Task: estimate the r2SCAN result for TiAu2 (I4/mmm).
Answer: Ti spin moment 0.65 Bohr magnetons